Simulation summary

We ran DFT-PBEsol on Cu2Sc2S3Se (C2) and found that its cell volume V is 336.5 Å³ and its number of atoms in the cell is 16.
When BaPbLaPO6 (F-43m) is calculated with revPBE, the conventional cell volume (Z = 4) is 570.5 Å³ and the volume per atom is 14.26 Å³.
When LaPt2Al (R-3m) is calculated with vdW-DF2, the volume of the conventional unit cell (hexagonal axes) is 274.4 Å³ and the number of atoms in the cell is 12.
When GeSb (Pm-3m) is calculated with PET-OMAD-S (machine-learned potential), the conventional cell volume (2 atoms) is 44.32 Å³.